DFT results

According to r2SCAN + spin-orbit coupling, Na2In2ZrS6 (C2/m) has a valence spin splitting of 0.00 meV, a valence spin splitting coefficient α of 0.00 eV Å, a conduction spin splitting of 0.00 meV and a conduction spin splitting coefficient α of 0.00 eV Å.
According to r2SCAN + spin-orbit coupling, Ag2 Ca2 S6 U1 (C2/m, #12) has a valence spin splitting of 0.00 meV, a valence spin splitting coefficient α of 0.00 eV Å, a conduction spin splitting of 0.00 meV and a conduction spin splitting coefficient α of 0.00 eV Å.
At the r2SCAN + spin-orbit coupling level, C7H3OClF2 (P-1, #2) shows a valence spin splitting of 0.00 meV, a valence spin splitting coefficient α of 0.00 eV Å, a conduction spin splitting of 0.00 meV and a conduction spin splitting coefficient α of 0.00 eV Å.
At the r2SCAN + spin-orbit coupling level, C2H6N4O (P2_1/c, #14) shows a valence spin splitting of 0.00 meV, a valence spin splitting coefficient α of 0.00 eV Å, a conduction spin splitting of 0.00 meV and a conduction spin splitting coefficient α of 0.00 eV Å.
According to r2SCAN + spin-orbit coupling, B1 Ca1 K1 O3 (C2/m, #12) has a valence spin splitting of 0.00 meV, a valence spin splitting coefficient α of 0.00 eV Å, a conduction spin splitting of 0.00 meV and a conduction spin splitting coefficient α of 0.00 eV Å.
At the r2SCAN + spin-orbit coupling level, Br3 Cl2 F1 K6 (C2/m, #12) shows a valence spin splitting of 0.00 meV, a valence spin splitting coefficient α of 0.00 eV Å, a conduction spin splitting of 0.00 meV and a conduction spin splitting coefficient α of 0.00 eV Å.
At the r2SCAN + spin-orbit coupling level, Ga2 Na2 S6 Si1 (Fdd2, #43) shows a valence spin splitting of 0.00 meV and a conduction spin splitting of 0.00 meV.
At the r2SCAN + spin-orbit coupling level, Ca2 Hf1 O4 (Pbca, #61) shows a valence spin splitting of 0.00 meV, a valence spin splitting coefficient α of 0.00 eV Å, a conduction spin splitting of 0.00 meV and a conduction spin splitting coefficient α of 0.00 eV Å.
At the r2SCAN + spin-orbit coupling level, Cs1 F6 O1 Re1 (P2_1/c, #14) shows a valence spin splitting of 0.00 meV, a valence spin splitting coefficient α of 0.00 eV Å, a conduction spin splitting of 0.00 meV and a conduction spin splitting coefficient α of 0.00 eV Å.
According to r2SCAN + spin-orbit coupling, Cl6 Cs1 Li1 Pt1 (P312, #149) has a valence spin splitting of 130 meV and a conduction spin splitting of 24 meV.
At the r2SCAN + spin-orbit coupling level, Ga2 Mg2 S3 Te2 (P-3m1, #164) shows a valence spin splitting of 0.00 meV, a valence spin splitting coefficient α of 0.00 eV Å, a conduction spin splitting of 0.00 meV and a conduction spin splitting coefficient α of 0.00 eV Å.
According to r2SCAN + spin-orbit coupling, Ba1 H4 Zn1 (I4_1/amd, #141) has a valence spin splitting of 0.00 meV, a valence spin splitting coefficient α of 0.00 eV Å, a conduction spin splitting of 0.00 meV and a conduction spin splitting coefficient α of 0.00 eV Å.